Computed values

formula & symmetry & system & functional & result & expt. \\
\hline
c-boron nitride & - & +2.4% uniaxial strain parallel to [001] & DFT-PBEsol & density ρ 3.458 g/cc; mean nearest-neighbour distance 1.570 angstrom; shortest B–neighbor distance in the first coordination shell 1.570 angstrom; maximum first-shell bond length around boron 1.570 angstrom; mean ε_trans -0.412 % & unstrained BN (cubic (β), F-43m): density = 3480 kg/m³ \\
Sc(SCN)2Cl & C2/m, no. 12 & - & r²SCAN, of the electrons alone & birefringence 0.614; refr. index 1.915 & - \\
Sn4Ge2Se3Te3 & Pm, no. 6 & neutral Ge-site vacancy (next to 1 Se and 5 Te), 24-atom simulation cell & DFT (r2SCAN) & average outward displacement of the defect's nearest neighbors 0.026 angstrom; maximum atomic displacement in the host lattice 0.366 angstrom & - \\
LaAu2 & P-62m, no. 189 & non-spin-polarized & DFT (r2SCAN) & compression modulus 88 GPa & - \\
U3Pd3Sb4 & I-43d, no. 220 & - & DFT-PBE & magnetic moment 0.60 μB/atom & - \\
Cr3Zn2C & P4132, no. 213 & - & DFT (r2SCAN) & degree of current spin polarization (negative when minority-spin dominated) -4 %; ωp,min over all directions 1.74 eV; max. eigenvalue of the ωp tensor 1.74 eV; resistivity–MFP product 32.5 10⁻¹⁶ Ω m²; (ρλ)_min (best transport axis) 32.5 10⁻¹⁶ Ω m²; (ρλ)_max (worst axis) 32.5 10⁻¹⁶ Ω m² & - \\
VO (vanadium monoxide) & Pmmn, no. 59 & - & r²SCAN, quasi-harmonic to first order & αV/3 at room temperature (r2SCAN) 8.1 ppm/°C; r²SCAN mean coefficient of linear thermal expansion (CLTE) between 300 and 1000 K 9.8 ppm/°C; average Grüneisen parameter at room temperature (r2SCAN) 1.31; constant-volume thermal pressure coefficient at room temperature from the r2SCAN functional 4.38 MPa/K & - \\
TaNb2 & I4/mmm, no. 139 & cell parameters taken from TaMo2 & DFT-PBEsol & compression modulus 264 GPa & - \\
MgCdS2 & P-4m2 & +3% biaxial strain in the (001) plane, other dimensions held & GW (G0W0@PBE) & calculated energy gap 3.12 eV & - \\
CsVBr3 & P63/mmc & on the lattice of CsCdBr3 & DFT-PBEsol & maximum spin magnetic moment on a single atom 2.607 μB & unstrained CsVBr3 (CsNiCl3 type, P63/mmc): ordered moment = 1.8 μB (for V, extrapolated to 0 K, neutron diffraction) \\
Li2NiOsH6 & Fm-3m, no. 225 & - & DFT (r2SCAN) & maximum zone-center phonon frequency without the nonanalytic correction 2189 cm-1; frequency of the lowest-lying optical mode -348 cm-1 & - \\
chalcopyrite lithium gallium telluride & - & - & HSE06 with spin-orbit coupling & calculated energy gap 2.28 eV & band gap = 2.31 eV (chalcopyrite) \\